Computed values

We ran r²SCAN on V3NiRu4 (I4/mmm) and found that its E_above_hull is 30 meV atom⁻¹, its cohesive energy is 5.74 eV atom⁻¹, its DOS at the Fermi level is 0.69 per eV per atom, its unrenormalized Sommerfeld coefficient γ_0 is 13.04 mJ/(mol K²) and its mass per unit volume is 9.79 g/cm^3.
We ran r²SCAN on HfRuGa (P-62m) and found that its E_above_hull is 0.0 meV atom⁻¹, its cohesive energy is 5.86 eV atom⁻¹, its DOS at the Fermi level is 0.27 per eV per atom, its unrenormalized Sommerfeld coefficient γ_0 is 1.92 mJ/(mol K²), its mass per unit volume is 12.02 g/cm^3 and its formation energy with SOC is -0.700 eV atom⁻¹.
When Nb2Fe6B (I4/mmm) is calculated with r²SCAN, the E_above_hull is 312 meV atom⁻¹, the cohesive energy is 5.12 eV atom⁻¹, the DOS at the Fermi level is 0.74 per eV per atom, the unrenormalized Sommerfeld coefficient γ_0 is 15.57 mJ/(mol K²) and the mass per unit volume is 8.14 g/cm^3.
We ran r²SCAN on Sc4OsGa3 (P4/mmm) and found that its E_above_hull is 10 meV atom⁻¹, its cohesive energy is 4.75 eV atom⁻¹, its DOS at the Fermi level is 0.33 per eV per atom, its unrenormalized Sommerfeld coefficient γ_0 is 6.24 mJ/(mol K²), its mass per unit volume is 6.64 g/cm^3 and its formation energy with SOC is -0.652 eV atom⁻¹.
When Sr8Rh2Pd (P-1) is calculated with r²SCAN, the E_above_hull is 51 meV atom⁻¹, the cohesive energy is 2.88 eV atom⁻¹, the DOS at the Fermi level is 0.56 per eV per atom, the unrenormalized Sommerfeld coefficient γ_0 is 14.5 mJ/(mol K²) and the mass per unit volume is 3.80 g/cm^3.
We ran r²SCAN on ZrTi2Rh (P4/mmm) and found that its E_above_hull is 106 meV atom⁻¹, its cohesive energy is 5.54 eV atom⁻¹, its DOS at the Fermi level is 1.04 per eV per atom, its unrenormalized Sommerfeld coefficient γ_0 is 9.80 mJ/(mol K²) and its mass per unit volume is 6.99 g/cm^3.
When V5Mo6Mn (Immm) is calculated with r²SCAN, the E_above_hull is 74 meV atom⁻¹, the cohesive energy is 5.11 eV atom⁻¹, the DOS at the Fermi level is 0.55 per eV per atom, the unrenormalized Sommerfeld coefficient γ_0 is 15.6 mJ/(mol K²) and the mass per unit volume is 8.68 g/cm^3.
We ran r²SCAN on Ti5Pt3 (P-4m2) and found that its E_above_hull is 0.0 meV atom⁻¹, its cohesive energy is 5.92 eV atom⁻¹, its DOS at the Fermi level is 0.69 per eV per atom, its unrenormalized Sommerfeld coefficient γ_0 is 13.12 mJ/(mol K²), its mass per unit volume is 10.99 g/cm^3 and its formation energy with SOC is -0.866 eV atom⁻¹.
When InZrTe (P4/nmm) is calculated with r²SCAN, the E_above_hull is 55 meV atom⁻¹, the cohesive energy is 4.15 eV atom⁻¹, the DOS at the Fermi level is 0.50 per eV per atom, the unrenormalized Sommerfeld coefficient γ_0 is 3.51 mJ/(mol K²), the mass per unit volume is 7.59 g/cm^3 and the formation energy with SOC is -0.693 eV atom⁻¹.
When Zr2Ni3Ir3 (Pmmm) is calculated with r²SCAN, the E_above_hull is 14 meV atom⁻¹, the cohesive energy is 6.45 eV atom⁻¹, the DOS at the Fermi level is 0.47 per eV per atom, the unrenormalized Sommerfeld coefficient γ_0 is 8.88 mJ/(mol K²), the mass per unit volume is 13.53 g/cm^3 and the formation energy with SOC is -0.601 eV atom⁻¹.
We ran r²SCAN on Sr3Al2SnGe (Imm2) and found that its E_above_hull is 11 meV atom⁻¹, its cohesive energy is 3.41 eV atom⁻¹, its DOS at the Fermi level is 0.28 per eV per atom, its unrenormalized Sommerfeld coefficient γ_0 is 4.62 mJ/(mol K²), its mass per unit volume is 4.00 g/cm^3 and its formation energy with SOC is -0.599 eV atom⁻¹.
We ran r²SCAN on CrNi6Rh2 (C2/m) and found that its E_above_hull is 59 meV atom⁻¹, its cohesive energy is 4.69 eV atom⁻¹, its DOS at the Fermi level is 1.20 per eV per atom, its unrenormalized Sommerfeld coefficient γ_0 is 25.38 mJ/(mol K²) and its mass per unit volume is 9.68 g/cm^3.
When CsCuPaTe4 (P21/m) is calculated with r²SCAN+rVV10, the E_above_hull is 11 meV atom⁻¹, the cohesive energy is 3.98 eV atom⁻¹, the DOS at the Fermi level is 0.17 per eV per atom, the unrenormalized Sommerfeld coefficient γ_0 is 2.73 mJ/(mol K²), the mass per unit volume is 6.75 g/cm^3 and the formation energy with SOC is -0.878 eV atom⁻¹.
We ran r²SCAN on TiMo3Ga2C2 (P3m1) and found that its E_above_hull is 69 meV atom⁻¹, its cohesive energy is 5.66 eV atom⁻¹, its DOS at the Fermi level is 0.42 per eV per atom, its unrenormalized Sommerfeld coefficient γ_0 is 8.00 mJ/(mol K²) and its mass per unit volume is 7.83 g/cm^3.
When Ca2ZnSi (Amm2) is calculated with r²SCAN, the E_above_hull is 51 meV atom⁻¹, the cohesive energy is 3.01 eV atom⁻¹, the DOS at the Fermi level is 0.40 per eV per atom, the unrenormalized Sommerfeld coefficient γ_0 is 3.76 mJ/(mol K²) and the mass per unit volume is 2.86 g/cm^3.
We ran r²SCAN on Ni5GaB2 (Immm) and found that its E_above_hull is 57 meV atom⁻¹, its cohesive energy is 5.08 eV atom⁻¹, its DOS at the Fermi level is 0.41 per eV per atom, its unrenormalized Sommerfeld coefficient γ_0 is 7.84 mJ/(mol K²) and its mass per unit volume is 7.99 g/cm^3.
When LaNiRhAs2 (P4/nmm) is calculated with r²SCAN, the E_above_hull is 0.0 meV atom⁻¹, the cohesive energy is 4.96 eV atom⁻¹, the DOS at the Fermi level is 0.27 per eV per atom, the unrenormalized Sommerfeld coefficient γ_0 is 3.25 mJ/(mol K²) and the mass per unit volume is 8.47 g/cm^3.
We ran r²SCAN on MgHf3In4 (Pmna) and found that its E_above_hull is 49 meV atom⁻¹, its cohesive energy is 4.01 eV atom⁻¹, its DOS at the Fermi level is 0.49 per eV per atom, its unrenormalized Sommerfeld coefficient γ_0 is 9.28 mJ/(mol K²), its mass per unit volume is 9.86 g/cm^3 and its formation energy with SOC is -0.210 eV atom⁻¹.
When Hf10VSb5 (I422) is calculated with r²SCAN, the E_above_hull is 0.0 meV atom⁻¹, the cohesive energy is 5.57 eV atom⁻¹, the DOS at the Fermi level is 0.66 per eV per atom, the unrenormalized Sommerfeld coefficient γ_0 is 25.1 mJ/(mol K²), the mass per unit volume is 12.01 g/cm^3 and the formation energy with SOC is -0.506 eV atom⁻¹.
When CuZn2 (C2/m) is calculated with r²SCAN, the E_above_hull is 28 meV atom⁻¹, the cohesive energy is 2.37 eV atom⁻¹, the DOS at the Fermi level is 0.24 per eV per atom, the unrenormalized Sommerfeld coefficient γ_0 is 1.68 mJ/(mol K²) and the mass per unit volume is 8.32 g/cm^3. In experiments on CuZn2 (danbaite, cubic), the density is 7.36 g/cm³ (calculated from cell, X-ray).
When CeRhPbH2 (P6_3/mmc) is calculated with r²SCAN, the E_above_hull is 0.0 meV atom⁻¹, the cohesive energy is 3.96 eV atom⁻¹, the DOS at the Fermi level is 0.66 per eV per atom, the unrenormalized Sommerfeld coefficient γ_0 is 7.70 mJ/(mol K²), the mass per unit volume is 9.54 g/cm^3 and the formation energy with SOC is -0.585 eV atom⁻¹.
When SrYSi3 (Cmcm) is calculated with r²SCAN, the E_above_hull is 35 meV atom⁻¹, the cohesive energy is 4.57 eV atom⁻¹, the DOS at the Fermi level is 0.47 per eV per atom, the unrenormalized Sommerfeld coefficient γ_0 is 5.50 mJ/(mol K²) and the mass per unit volume is 3.92 g/cm^3.
We ran r²SCAN on RhPt2 (Immm) and found that its E_above_hull is 0.0 meV atom⁻¹, its cohesive energy is 5.63 eV atom⁻¹, its DOS at the Fermi level is 1.10 per eV per atom, its unrenormalized Sommerfeld coefficient γ_0 is 7.80 mJ/(mol K²), its mass per unit volume is 18.29 g/cm^3 and its formation energy with SOC is -0.028 eV atom⁻¹.
When La2PdGe (Amm2) is calculated with r²SCAN, the E_above_hull is 33 meV atom⁻¹, the cohesive energy is 4.86 eV atom⁻¹, the DOS at the Fermi level is 0.33 per eV per atom, the unrenormalized Sommerfeld coefficient γ_0 is 3.16 mJ/(mol K²) and the mass per unit volume is 7.08 g/cm^3.